DFT results

## tetragonal Sc4BiSb3Se4 in I4mm
r²SCAN+SOC results
mean density of states in a window of roughly ±0.4 eV centred on E_F: 0.451 states/eV per atom

## rhombohedral Al2O3(01-12)/polar orthorhombic ZrO2(110)
r²SCAN+rVV10 results
work per unit area to separate the interface into two free surfaces: 1.98 J m-2
shortest nearest-neighbor distance across the interface: 1.81 Å
interfacial dipole energy: 0.845 eV